First-principles data

compound; space group; method; result; expt.
La2Be3N2; Cmmm; DFT-r2SCAN; "mass per unit volume 5.09 g/cc; atomization energy per atom 5.00 eV/atom; density of states at the Fermi level 0.44 per eV per atom"; -
AgNO3; R3c; r2SCAN+D4; mass per unit volume 4.60 g/cc; AgNO3 (Pbca): density 4.35 g/cm³ (298 K)
Pd7Pt; Fm-3m; DFT-PBE; "mass per unit volume 12.70 g/cc; energy above the convex hull of competing phases -7 meV per atom; atomization energy per atom 3.96 eV/atom; density of states at the Fermi level 2.32 per eV per atom"; -
Sc2NbNi2C5; I4/mmm; DFT-r2SCAN; "mass per unit volume 5.81 g/cc; energy above the convex hull of competing phases 18 meV per atom; atomization energy per atom 6.61 eV/atom; density of states at the Fermi level 0.31 per eV per atom"; -